Computed values

At the r²SCAN+rVV10 level, the Sb(0001)/single-layer PtTe$_2$ junction shows a rigid work of separation of 0.310 J m-2, a height of the monolayer above the substrate surface of 3.18 angstrom, a contact work function of 4.36 eV and a VL shift on addition of the two-dimensional layer of -0.0496 eV. At the r2SCAN level, Y$_4$GeP$_3$ [Pm$\bar{3}$m, no. 221] shows a plasma frequency of 3.35 eV, an rms electron group velocity at E$_F$ of 6.09 ×10⁵ m/s and a ρ·λ of 27.0 ×10⁻¹⁶ Ω m². According to r2SCAN, ZrIrBi [F$\bar{4}$3m, no. 216] has a F$_{vib}$(50 K) of 25 meV atom⁻¹, a F$_{vib}$(100 K) of 21 meV atom⁻¹, a F$_{vib}$(200 K) of -1 meV atom⁻¹, a F$_{vib}$(298 K) of -35 meV atom⁻¹, a F$_{vib}$(600 K) of -181 meV atom⁻¹ and a F$_{vib}$(1000 K) of -435 meV atom⁻¹. According to HSE06, YCuSnSe$_2$S [Cmcm, no. 63] has an ε$_∞$ of 10.0, a refractive index of 3.16, a birefringence of 0.141, a sub-gap reflectivity R of 0.270 and a high-frequency polarizability α$_∞$ of 24.3 Å³ per formula unit. At the r2SCAN level, La$_4$Ga$_2$Si$_5$ [P2/m, no. 10] shows a N(E$_F$) of 0.34 per eV per atom. At the r²SCANh level, LaSc(BH$_4$)$_6$ [Fm$\bar{3}$, no. 202] shows a H$_2$ removal energy averaged over the entire H$_2$ content of 0.36 eV per molecule and a maximum mass loss as H$_2$ of 8.86 %. At the HSE06+SOC level, Ag2HgGeTe2S2 [C2] shows an intrinsic carrier density at 600 K of 9.3e+15 cm⁻³ and an intrinsic carrier density at 900 K of 2.5e+17 cm⁻³. At the r2SCAN level, CoAl$_2$Cr$_3$S$_8$ [R3m, no. 160] shows an average second-order on-site IFC of Co atoms of 110 N/m, an average second-order on-site IFC of Al atoms of 157 N/m, an average second-order on-site IFC of Cr atoms of 197 N/m and an average second-order on-site IFC of S atoms of 160 N/m. According to r²SCAN+rVV10, Sr$_3$ZnBi [C2/m, no. 12] has a Zn–Zn nearest-neighbor distance of 2.64 angstrom, a shortest Sr–Zn distance of 3.10 angstrom and a shortest Sr–Bi distance of 3.40 angstrom. According to r²SCAN+rVV10, TiAsS$_4$ [P2/m, no. 10] (remark: metallic, and in good metals electrons carry most of the heat) has a Pugh's ductility index (B/G) of 1.63, a longitudinal acoustic velocity of 4.52 km/s, a speed of sound (transverse waves) of 2.62 km/s, an average speed of sound of 2.91 km/s, a Debye characteristic temperature of 319 K and a lower limit of lattice thermal conductivity of 0.74 W/(m·K). At the r2SCAN level, NbV4Fe5 [P4/mmm] shows an absorptive part of the interband relative permittivity at 3 eV of 23 and an absorptive part of the interband relative permittivity at 5 eV of 9.8. According to r2SCAN, DyMgSn [I4/mmm] has a shear modulus of elasticity of 42.8 GPa, an elastic modulus (E) of 104 GPa, a Poisson ratio of 0.22, a density ρ of 6.67 g/cm^3, a bulk modulus B of 62.5 GPa and a universal anisotropic index of 0.63. At the Boltzmann equation in the hybrid HSE06 level, Hf2AgN [Cmcm] (remark: without scattering by electrons; metallic, and in good metals electrons carry most of the heat; the lattice part leaves out scattering by electrons, so may be too high) shows a κ$_L$,max/κ$_L$,min at 300 K (HSE06, BTE) of 3.09, a lattice contribution to the thermal conductivity at 300 K, minimized over direction (Boltzmann equation, HSE06 hybrid functional) of 3.90 W/(m·K) and an orientation-averaged phonon thermal conductivity at 300 K calculated with the HSE06 hybrid functional of 8.5 W/(m·K). According to r2SCAN, NaAlH$_4$ [I4$_1$/a, no. 88] has a Fröhlich polaron constant α of conduction electrons of 2.24, a polaron binding energy for electrons of 186 meV, an effective mass of the electron polaron of 0.91 m₀, a Fröhlich coupling constant α for holes of 5.53 and a mean longitudinal optical phonon energy of 80 meV. At the r²SCAN+rVV10 level, Mg(0001) (P6$_3$/mmc) on top of CaGa$_4$O$_7$(100) (C2/c) (remark: this method failed a lab check: work of separation) shows an interfacial work of separation of 1.82 J m-2. According to r²SCAN+rVV10 with HSE06 band edges, Pnma CaZrO3(010) on P4/nmm BiOI(001) has a VBO (CaZrO$_3$ − BiOI) of 0.56 eV. According to r2SCAN, Na$_2$CaRuO$_4$ [Imma, no. 74] has an average volume per atom of 11.9 Å³ per atom. At the r2SCAN level, Ba$_2$ZnSn [Fm$\bar{3}$m, no. 225] shows an absorptive part of the interband relative permittivity at 3 eV of 4.2 and an absorptive part of the interband relative permittivity at 5 eV of 4.4. According to r²SCAN+rVV10 shifted to the HSE06 gap, Rb$_6$AuI$_2$Br$_3$ [C2/m, no. 12] has a zero-frequency electronic refractive index of 1.73, an ε$_∞$ of 3.01, a refractive index at 589 nm of 1.79, a long-wavelength Δn of 0.004, a birefringence at a wavelength of 589 nm of 0.008 and a constringence of 18. According to r2SCAN, K$_3$La$_2$YO$_6$ [C2/m, no. 12] has a m*$_{DOS}$ (electrons) of 1.5 m₀, a conduction-band effective DOS at 300 K of 4.4e+19 cm⁻³, an energy distance from the lowest conduction band to the next of 0.52 eV, a hole effective mass of 3.7 m₀, a m$_{dh}$* of 6.5 m₀ and an effective density of states in the valence band at 300 K of 4.2e+20 cm⁻³. According to r2SCAN, the (10-10) surface of Y3CuSnS7 [P63] (ending in half a plane of Cu over S) has a surface relaxation Δz of the outer Cu atoms (relative to the slab center, outward positive) of -0.80 angstrom. At the r2SCAN level, CoAsP [P2$_1$/c, no. 14] shows an energy above the convex hull of 0.0 meV atom⁻¹, a cohesive energy of 4.07 eV/atom and a density ρ of 6.46 g/cm^3. According to r2SCAN, Ba2SrNbO6 [P21/c] has a Nb magnetic moment of -0.03 μB. At the r2SCAN level, Cr$_6$Al$_2$O [P$\bar{3}$m1, no. 164] shows a density ρ of 6.147 g/cm^3, a mean NN distance of 2.112 angstrom, an a-axis lattice constant of 5.201 angstrom, a c-axis length of 4.404 angstrom and a mean distance between the Cr site and its first-shell neighbors of 1.981 angstrom.